First-principles data

Within HSE06, SrMgYTaO6 (F-43m) is found to have a cell volume per atom of 12.2 Å3/atom.

Within r²SCAN, monoclinic Cd₆S₂Te₃Se (Cm, #8) is found to have a directionally averaged hole effective mass (harmonic mean) of 0.238 m_e, a G_VRH of 14.94 GPa, a Hill-averaged Young's modulus of 40.51 GPa, a maximum phonon frequency at Γ (simulation cell) of 263.6 cm^-1, a Cd₃STe₂–Cd₃SSe₂ mixing energy (P3m1 endmembers as reference) of 5.226 meV/atom and a Poisson's ratio from the Hill-averaged bulk and shear moduli of 0.355.

Within PBEsol, tetragonal aluminum phosphide (AlP) (P4₂/mnm, #136) (uniaxial strain ε = -1.5% along [001]) is found to have a frequency of the lowest Γ-point optical mode (negative values denote imaginary frequencies) of 42.04 cm^-1, a lattice thermal conductivity (κxx + κyy + κzz)/3 at 300 K of 36.44 W m⁻¹ K⁻¹, a 300 K lattice thermal conductivity (LTC) transverse to the c axis of 31.91 W m⁻¹ K⁻¹, a c-axis κ_lat at 300 K of 45.50 W m⁻¹ K⁻¹ and an orientation-averaged phonon thermal conductivity at 300 K for isotopically pure material of 36.44 W m⁻¹ K⁻¹. In the lab, unstrained AlP (F-43m) shows a thermal conductivity of 0.9 W/(cm K), or 90 W/(m K) (300 K). In the lab, unstrained AlP (sphalerite, F-43m) shows a thermal conductivity of 92 W/(m K) (300 K). In the lab, unstrained AlP (zincblende, F-43m) shows a thermal conductivity of 90 W/(m K) (298 K).

Within PBEsol, Co3N (P6322) (-0.8% biaxial strain in the (10-10) plane) is found to have a cell volume per atom of 9.2 Å3/atom.

K3UGe2O8 (P-3m1) was studied in r²SCAN+U, where its hull distance equals 51 meV/atom and its ρ_calc equals 4.64 g/cm³.

Within r²SCAN, trigonal V₂Sr₄O₉ (P-3c1, #165) is found to have a hull distance of 233 meV/atom, an E_coh of 5.68 eV per atom and a ρ_calc of 4.66 g/cm³.

Within r²SCAN, tetragonal AlInPd₂Ni₂Zr₂ (P-4m2, #115) is found to have an elastic stiffness C11 of 222 GPa, an elastic stiffness C12 of 114 GPa, an elastic stiffness C13 of 137 GPa, an elastic stiffness C33 of 194 GPa and an elastic stiffness C66 of 31.5 GPa.

Within rVV10, trigonal PtSnZrS₆ (P3m1, #156) is found to have a cell volume per atom of 21.9 Å3/atom.